Computed values

- Sr2OTe (#129), at 600 K: r²SCAN+rVV10 lattice thermal conductivity (a) 2.5 W/(m K), lattice thermal conductivity (b) 2.5 W/(m K), lattice thermal conductivity (c) 1.6 W/(m K)
- Ti8ON3 (#12): r²SCAN field gradient Vzz (O) -0.74 ×10²¹ V/m², field gradient's asymmetry (O) 0.07, quadrupole coupling size (O) 0.461 MHz, highest NQR line (O) 0.138 MHz
- TeSe3O8 (#40): PET-OMat-S+D3(BJ) (machine-learned potential) (remark: without LO-TO splitting) top optical phonon 861 cm⁻¹
- TiVI6 (#162): r²SCAN+U+rVV10 electron mass (in the ab plane) 5.2 m_e, electron mass (along c) 1.3 m_e
- Sr2TeBr2 (#164): r²SCAN+rVV10 lattice thermal conductivity along a at 300 K by the Boltzmann equation in r2SCAN 1.10 W/(m K), lattice thermal conductivity along b at 300 K by the Boltzmann equation in r2SCAN 1.10 W/(m K), lattice thermal conductivity along c at 300 K by the Boltzmann equation in r2SCAN 1.18 W/(m K), free path beyond which half of the heat is carried at 300 K by the Boltzmann equation in r2SCAN 6.2 nm, mean lattice thermal conductivity with one isotope of each element at 300 K by the Boltzmann equation in r2SCAN 1.13 W/(m K), share of the heat-carrying phonons' scattering that is by four-phonon collisions at 300 K by the Boltzmann equation in r2SCAN 13.5 %
- MnGe2O6 (P42/mnm): HSE (remark: the magnetic order is undecided) largest atomic moment 2.59 μB, magnetisation 0.00 T, lead of parallel spins over the best other order 0.0 meV per magnetic atom
- C5H6Cl2GaN (#2): r²SCAN+rVV10 energy above hull 180 meV/atom, cohesive energy 4.50 eV/atom, density 1.94 g/cm³
- Sc2S2Se (#71), +1.5% shear strain between [001] and [100]: DD-RSH-CAM computed smallest direct gap 2.840 eV
- hexagonal Laves phase zirconium dialuminide: r²SCAN nearest neighbours (Al–Al) 2.58 Å, nearest neighbours (Zr–Al) 3.10 Å
- Zr3Si (#86), (120) face: r²SCAN surface energy 1.86 J/m²
- Fm-3m PbS(100) on Fd-3m MgAl2O4(100): r²SCAN+rVV10 shortest distance across 2.27 Å
- Mg3IrCu2 (#164), neutral vacant magnesium site (next to 7 Cu, 1 Ir and 6 Mg), 48-atom cell: mBEEF density of states within about 0.4 eV of the Fermi level 0.315 states/eV per atom